Simulation summary

At the r2SCAN level, the Si_Zr–Zr_Si double antisite in zirconium(IV) silicate in No. 141 (charge: 0) shows a formation energy of a close antisite pair of 7.73 eV.
At the r2SCAN level, a (102)-oriented surface of As1 Ni1 Zn1 in No. 62 (nonmagnetic calculation) shows a vacuum work function of 4.44 eV.